Simulation summary

r2SCAN with HSE06 band edges predicts that S vacancy in YPS4 (I41/acd) (site 32g at 0.09 0.11 0.0) (remark: further charges may be stable) has an emission bandwidth at room temperature for electron capture by a center of charge +1 of 0.57 eV.
r2SCAN with HSE06 band edges predicts that a Cr atom occupying a Mg lattice site in magnesium ditantalate (MgTa2O6) (P4_2/mnm) has an emission bandwidth at room temperature for electron capture by a center of charge +2 of 0.65 eV.